Calculated properties

Task: estimate the DFT-r2SCAN result for SrZn2GaGe [Imm2].
Answer: theoretical bandgap 0.00 eV

Q: What does r2SCAN+rVV10 give for CH6N6O5 [P-1, #2]?
A: The bulk/shear modulus ratio is 2.35, the speed of sound (longitudinal) is 4.73 km/s, the S-wave velocity V_S is 2.46 km/s, the average sound speed v_avg is 2.76 km/s, the Debye temperature is 403 K and the amorphous limit of the lattice thermal conductivity is 1.3 W/mK.

Task: estimate the DFT-r2SCAN result for NbPt7 [C2/m, #12] (remark: metallic, and in good metals electrons carry most of the heat).
Answer: bulk/shear modulus ratio 2.90, speed of sound (longitudinal) 4.48 km/s, S-wave velocity V_S 2.18 km/s, average sound speed v_avg 2.45 km/s, Debye temperature 292 K and amorphous limit of the lattice thermal conductivity 0.79 W/mK

Task: estimate the DFT-r2SCAN result for NaSmS2 [R-3m, #166].
Answer: shortest Sm–S bond length 2.81 Å and shortest Na–S bond length 2.94 Å

Task: estimate the DFT-HSE06 result for Ti6O [P-31m, #162] (+3.6% [0001] uniaxial strain, lateral dimensions fixed).
Answer: lowest ω_opt(Γ) (< 0 if imaginary) 165.2 cm⁻¹

Task: estimate the DFT-r2SCAN result for a neutral As vacancy in LaFe2AsN [Cmcm] (As-rich).
Answer: E_f (unrelaxed) 3.34 eV and net magnetic moment change Δμ 0.0 μ_B

Q: What does r2SCAN+U shifted to the HSE06 gap give for RbU(SO4)2 [P63/mmc, #194]?
A: The RI at 589 nm (polarization ⊥ c) is 1.72 and the refractive index along the c axis at 589 nm is 1.71.

Task: estimate the r2SCAN+rVV10 result for a-SiOxNy (N/(N+O) = 0.64) (remark: a learned potential made the glass).
Answer: electronic dielectric constant 3.49 and static dielectric constant 7.31

Task: estimate the DFT-r2SCAN result for Zr4PdZn [P4/mmm].
Answer: ρ × λ (worst axis) 21.2 ×10⁻¹⁶ Ω m²

Task: estimate the DFT-r2SCAN result for Mg2MnTaN4 [P2/m, #10].
Answer: interband ε_2 averaged over 800–2500 nm 3.1

Task: estimate the DFT-r2SCAN result for the Ta9Ir8AuGa2Ge7 (10-12) surface [P3m1, #156] (remark: may be polar).
Answer: surface formation energy 2.30 J m-2

Q: What does DFT-r2SCAN give for V3Cr2Al2 [R-3m] (remark: doubtful)?
A: The unit cell dimension a is 4.264 Å, the cell length c is 18.30 Å, the density ρ is 5.372 g/cm3, the ⟨d_NN⟩ is 2.514 Å and the smallest interatomic separation is 2.453 Å.

Q: What does r2SCAN+rVV10 give for Tl3ScNp2Te6 [C2/m, #12]?
A: The hole mass along an axis tilted 8° from [10−1] is 0.22 m_e, the hole mass along an axis tilted 13° from [101] is 0.40 m_e and the effective hole mass parallel to b is 0.64 m_e.

Q: What does the relaxation of a second structure type (r2SCAN) give for c-ZrO2?
A: The DFT-calculated bandgap E_g of the rutile-type polymorph is 4.13 eV.

Q: What does DFT-r2SCAN give for TlZnP3O9 [Pbcm, #57]?
A: The formation energy from the elements is -2.14 eV/atom.

Q: What does a model fitted to full electron-phonon transport (PBEsol, on bands fitted to HSE06's, with spin-orbit coupling) give for γ-AgI (carriers: holes)?
A: The p-type PF_max (averaged over directions, model fitted to full electron-phonon matrix elements) is 12 μW/(cm K²).

Task: estimate the DFT-r2SCAN result for MgWTe3O12 [P2, #3].
Answer: mean Bader charge on magnesium atoms 1.77 e, mean Bader charge on tungsten atoms 3.15 e, mean Bader charge on tellurium atoms 3.11 e and mean Bader charge on oxygen atoms -1.19 e

Task: estimate the DFT-r2SCAN result for LaMo2SiGeC [P4mm, #99].
Answer: density ρ 7.359 g/cm3, ⟨d_NN⟩ 2.346 Å, unit cell dimension a 4.243 Å, cell length c 5.560 Å and avg. NN distance at the Mo site (2 neighbors) 2.124 Å

Task: estimate the DFT-r2SCAN result for NbNiCu [P-6m2, #187] (remark: metallic, and in good metals electrons carry most of the heat).
Answer: bulk/shear modulus ratio 2.90, speed of sound (longitudinal) 5.67 km/s, S-wave velocity V_S 2.75 km/s, average sound speed v_avg 3.09 km/s, Debye temperature 390 K and amorphous limit of the lattice thermal conductivity 1.1 W/mK

Task: estimate the r2SCAN + SOC result for electrons in BaMg2Se3 [Immm, #71].
Answer: absolute Seebeck coefficient S(T = 600 K) at doping level N = 1e+18 cm⁻³ -478 μV K⁻¹, absolute Seebeck coefficient S(T = 600 K) at doping level N = 1e+19 cm⁻³ -284 μV K⁻¹ and absolute Seebeck coefficient S(T = 600 K) at doping level N = 1e+20 cm⁻³ -114 μV K⁻¹

Q: What does r2SCAN+rVV10 give for La2PtSe [P63/mmc, #194]?
A: The interband ε_2 averaged over 800–2500 nm is 25.

Task: estimate the DFT-PBEsol result for LaInSi2 [P-3m1] (-3% biaxial strain in the (11-20) plane).
Answer: DOS within ~0.2 eV of E_F 0.328 states/eV per atom, strain energy 16.75 meV per atom and direction-averaged in-plane stress σ_ip (positive for tension) -3.908 GPa

Task: estimate the DFT-r2SCAN result for AlSiCN [Pmc21].
Answer: lattice thermal conductivity along the a axis at room temperature from the Boltzmann transport equation with r2SCAN 280.24 W/mK, b-axis κ_l at room temperature obtained by solving the BTE with the r²SCAN functional 194.57 W/mK, c-axis lattice thermal conductivity at room temperature from the Boltzmann transport equation with r2SCAN 225.66 W/mK, κ-weighted median phonon MFP (r2SCAN, BTE, 300 K) 366.0 nm, κ_L (avg., isotopically pure, 300 K, r2SCAN-BTE) 242.12 W/mK and 4ph scattering rate Γ_4ph normalised by the total rate for heat-carrying modes at room temperature (BTE with r2SCAN force constants) 1.5 %

Q: What does PET-OMAD-S (machine-learned potential) give for As on the Se site (next to 3 Sb) in Ge2Sb4Se3Te5 [Cm, #8] (1 of 9 replaced) (remark: doubtful: it includes the strain energy of another functional's geometry)?
A: The substitution energy is 0.44 eV.